Calculations on cubic trifluorosulfonium tetrafluoroborate ((SF<sub>3</sub>)(BF<sub>4</sub>)) (P2<sub>1</sub>3) (element: S) with BSE on r2SCAN yield a depth of the S K edge's first peak under the conduction band by the Bethe-Salpeter equation of 8.0 eV and a linear dichroism of the S K edge of 0.00 Mb.